Computed values

| crystal | space group | method | remark | total magnetic moment per formula unit [Bohr magnetons] |
|---|---|---|---|---|
| V6PtHgBa10O24 | P-3, #147 | r²SCAN+U | - | 0.00 |
| In3Co3Pd2 | P-62m, #189 | PBEsol+SOC | another spin order may be lower | 4.20 |
| Bi2O2Se | I4/mmm | r²SCAN+rVV10 | - | 0.00 |
| Ti3InMg2S8 | R-3m, #166 | r2SCAN | - | 0.00 |
| K2NiF4-type CrSr2O4 | - | PBE | other calculations of this phase find no net moment | 2.00 |
| ZnInGeAs3 | Cm | r²SCAN+rVV10 | - | 0.00 |
| WICl2 | Cmcm, #63 | r²SCAN+U+rVV10 | - | 0.00 |
| MnCu10BaSb4S13 | Fmm2, #42 | HSE06 | - | 5.00 |